{"formula": "pyrochlore Hg2O7Ru2", "xc": "DFT (r2SCAN)", "G [GPa]": 82.8, "elastic modulus (E) [GPa]": 216, "negative ratio of transverse to axial strain": 0.30, "crystallographic density Dx [g/cm³]": 8.89, "bulk modulus of elasticity [GPa]": 182, "universal anisotropy factor AU": 0.10}
{"formula": "Cl7MoTl3", "sg": "Cm, #8", "xc": "r²SCAN+U+rVV10", "Bader partial charge averaged over Tl sites [e]": 0.77, "Bader partial charge averaged over Mo sites [e]": 1.99, "Bader partial charge averaged over Cl sites [e]": -0.61}
{"formula": "Bi4Ca10O3", "sg": "I4/mmm, #139", "xc": "r²SCAN+rVV10", "nearest-neighbour bond length d(Ca–O) [Å]": 2.33, "nearest-neighbour bond length d(Ca–Bi) [Å]": 3.21}
{"formula": "Bi2Cu2O4Se2Y", "sg": "I4/mmm, #139", "xc": "DFT (r2SCAN)", "copper 3d occupation number per atom": 9.7, "EF-referenced center of mass of the occupied Cu 3d partial DOS [eV]": -2.41, "oxygen 2p occupation number per atom": 5.0, "EF-referenced center of mass of the occupied O 2p partial DOS [eV]": -3.68, "selenium 4p occupation number per atom": 4.8, "EF-referenced center of mass of the occupied Se 4p partial DOS [eV]": -3.23}
{"formula": "AlAuLa2Se5", "sg": "Cmc2_1, #36", "xc": "r²SCAN+rVV10 shifted to the HSE06 gap", "long-wavelength refractive index": 2.92, "electronic contribution to the dielectric constant": 8.50, "refractive index n (λ = 589 nm)": 3.36, "zero-frequency electronic birefringence Δn(0)": 0.066, "birefringence at a wavelength of 589 nm": 0.152, "direct absorption onset at α = 1 μm⁻¹ [eV]": 1.91}
{"formula": "Ca4PdAu2", "sg": "R-3m", "xc": "DFT (r2SCAN)", "ratio of absorption cross-section to particle volume for a small sphere suspended in water at wavelengths of 400 to 700 nm [μm²/μm³]": 39, "ratio of absorption cross-section to particle volume for a small sphere suspended in water at wavelengths of 700 to 1350 nm [μm²/μm³]": 5.4}
{"formula": "Cl4Hg3O", "sg": "P2_13, #198", "xc": "DFT (r2SCAN)", "per-axis rms displacement of Hg atoms from equilibrium at 298 K [Å]": 0.159, "per-axis rms displacement of O atoms from equilibrium at 298 K [Å]": 0.161, "per-axis rms displacement of Cl atoms from equilibrium at 298 K [Å]": 0.180}
{"formula": "SbSiTe3", "sg": "R-3, #148", "case": "v_Sb defect", "xc": "r²SCAN+rVV10 with HSE06 band edges", "remark": "From another starting structure this defect rearranged the whole cell, so a lower form exists, its energies are upper limits, and its levels may be wrong", "acceptor ionization energy (0/1-) [eV]": 0.01, "acceptor level (0/1-) below Ec [eV]": 0.91, "double acceptor level (1-/2-) above Ev [eV]": 0.05, "double acceptor level (1-/2-) below Ec [eV]": 0.87, "triple acceptor level (2-/3-) above Ev [eV]": 0.11, "triple acceptor level (2-/3-) below Ec [eV]": 0.81}
{"formula": "Li3PaTe4", "sg": "P2/c", "xc": "r²SCAN+rVV10", "calculated energy gap [eV]": 1.02}
{"formula": "MgPd2Ag6", "sg": "C2/m", "xc": "DFT (r2SCAN)", "Bader partial charge averaged over Mg sites [e]": 1.59, "Bader partial charge averaged over Pd sites [e]": -0.51, "Bader partial charge averaged over Ag sites [e]": -0.09}
{"formula": "CsMgPuS3", "sg": "Cmcm", "xc": "r²SCAN+rVV10", "cesium 5p occupation number per atom": 6.0, "normalized first moment of the occupied Cs 5p projected density of states about the VBM [eV]": -8.71, "plutonium 6d occupation number per atom": 2.1, "plutonium 5f occupation number per atom": 5.3, "normalized first moment of the occupied Pu 5f projected density of states about the VBM [eV]": -0.53, "sulfur 3p occupation number per atom": 4.9}
{"formula": "B2CaHfO6", "sg": "R-3c, #167", "xc": "DFT-PBEsol", "frequency of the lowest Γ-point optical mode (negative values denote imaginary frequencies) [cm-1]": 48.10, "ε∞ (isotropic average)": 3.427, "zero-frequency electronic refractive index (directional average)": 1.851, "extraordinary minus ordinary refractive index": -0.137}
{"formula": "chalcopyrite CuGaTe2", "sg": "I-42d", "case": "Ga on Te's site", "xc": "r²SCAN+rVV10 with HSE06 band edges", "emission bandwidth at 300 K for hole capture by a center of charge -2 [eV]": 0.18}
{"formula": "BaSeSO6", "sg": "R3", "case": "+1.6% biaxial strain in the (0001) plane, other dimensions held", "xc": "r²SCAN+D3(BJ)", "remark": "without LO-TO splitting", "highest phonon wavenumber at q = 0 (without LO–TO splitting) [cm-1]": 1251}
{"formula": "ordered GeTe0.5Se0.5", "sg": "R3m, #160", "xc": "r²SCAN+rVV10 and r²SCAN", "largest thickness-shear coupling k² [%]": 20.5, "thin-film piezo coefficient e31f (max.) [C/m2]": 1.52, "maximum energy harvesting figure of merit [GPa]": 9.6}
{"formula": "Pr2Sc3Si4", "sg": "Pnma, #62", "xc": "DFT (r2SCAN)", "volume per atom [Å³/atom]": 21.7}
{"formula": "Y2Se3", "sg": "Fddd", "xc": "r²SCAN+rVV10", "cv at 298 K [kJ/(kg K)]": 0.288}
{"formula": "AlCuMg14O16", "sg": "Pmmm, #47", "xc": "DFT (r2SCAN)", "remark": "without LO-TO splitting", "highest phonon wavenumber at q = 0 (without LO–TO splitting) [cm-1]": 686}
{"formula": "D03 Fe3Ga", "sg": "Fm-3m", "xc": "DFT (r2SCAN)", "crystallographic density Dx [g/cm³]": 8.11, "energy relative to competing phases [meV per atom]": 66, "cohesive energy Ec [eV/atom]": 4.27, "total DOS at the Fermi energy [per eV per atom]": 1.19}
{"formula": "AlF9In2", "sg": "P321, #150", "xc": "DFT (r2SCAN)", "remark": "signs depend on the cell's orientation", "ionic contribution to the Pockels coefficient r41 [pm/V]": 0.27, "ionic contribution to the Pockels coefficient r11 [pm/V]": 0.08}
{"formula": "BeIn2S4", "sg": "I-42m, #121", "case": "at 300 K", "xc": "DFT (r2SCAN)", "cubic anharmonic force as a percentage of the harmonic force at classical thermal displacements": 18, "% of heat-carrying phonon scattering from 4ph processes": 8, "wave-like tunneling share of κL in percent": 1}
{"formula": "BrI4U", "sg": "P-1, #2", "xc": "r²SCAN+rVV10", "enthalpy of formation [eV/atom]": -0.99}
{"formula": "AgAu4Zn3", "sg": "P4/mmm, #123", "xc": "DFT (r2SCAN)", "Bader partial charge averaged over Ag sites [e]": 0.16, "Bader partial charge averaged over Au sites [e]": -0.51, "Bader partial charge averaged over Zn sites [e]": 0.62}
{"formula": "C27H41NO8S", "sg": "P1, #1", "xc": "r²SCAN+rVV10", "density-of-states mass of conduction electrons [m0]": 7.6, "Nc at 300 K [cm⁻³]": 5.2e+20, "energy of the next conduction band above the lowest one [eV]": 0.35, "mdh* [m0]": 16, "effective density of states in the valence band at 300 K [cm⁻³]": 1.6e+21, "E(VB) − E(VB−1) [eV]": 0.18}
{"formula": "Tl2(C2H2O4)(C2O4)", "sg": "P2_1/c, #14", "xc": "r²SCAN+rVV10", "remark": "without LO-TO splitting", "highest phonon wavenumber at q = 0 (without LO–TO splitting) [cm-1]": 2702}
{"formula": "PtSc2Si2", "sg": "C2/m, #12", "xc": "DFT (r2SCAN)", "single-crystal elastic constant C44 [GPa]": 63.0, "single-crystal elastic constant C55 [GPa]": 72.4, "single-crystal elastic constant C66 [GPa]": 67.7, "single-crystal elastic constant C15 [GPa]": 6.1, "single-crystal elastic constant C25 [GPa]": 11.8, "single-crystal elastic constant C35 [GPa]": 14.1}
{"formula": "Ag2P3", "sg": "C2/m, #12", "case": "C_P defect, site 4i at 0.32 0 0.03", "xc": "r²SCAN with HSE06 band edges", "number of singly occupied orbitals in the 0 charge state": 1, "number of singly occupied orbitals in the -1 charge state": 0.00}
{"formula": "Mg2Au4Zn3", "sg": "C2/m", "xc": "DFT (r2SCAN)", "calculated energy gap [eV]": 0.00}
{"formula": "Ag2CoS6V2", "sg": "C2/m, #12", "xc": "r²SCAN shifted to the HSE06 gap", "long-wavelength refractive index": 3.20, "electronic contribution to the dielectric constant": 10.2, "refractive index n (λ = 589 nm)": 3.24, "zero-frequency electronic birefringence Δn(0)": 0.525, "birefringence at a wavelength of 589 nm": 1.231, "direct absorption onset at α = 1 μm⁻¹ [eV]": 1.35}
{"formula": "CCl2Eu2N2", "sg": "C2/m, #12", "case": "at 600 K", "xc": "DFT (r2SCAN)", "cubic anharmonic force as a percentage of the harmonic force at classical thermal displacements": 25, "% of heat-carrying phonon scattering from 4ph processes": 17, "wave-like tunneling share of κL in percent": 10}
{"formula": "Cu3Nb2O8", "sg": "P-1, #2", "xc": "r²SCAN+U", "crystallographic density Dx [g/cm³]": 5.59, "energy relative to competing phases [meV per atom]": 16}
{"formula": "Al2AuNb", "sg": "P4/mmm, #123", "xc": "WC", "calculated energy gap [eV]": 0.00}